{"compound": "MgZn₃Te₄", "space_group": "I4̄2m", "method": "strained cells' levels (r2SCAN, without spin-orbit coupling)", "electrons' deformation potential [eV]": 5.6}
{"compound": "Ag₃TaS₄", "space_group": "P4̄3m", "method": "strained cells' levels (r2SCAN, without spin-orbit coupling)", "electrons' deformation potential [eV]": 2.8}
{"compound": "AgCuIn₁₀S₁₆", "space_group": "P4̄m2", "method": "strained cells' levels (r2SCAN, without spin-orbit coupling)", "electrons' deformation potential [eV]": 5.7}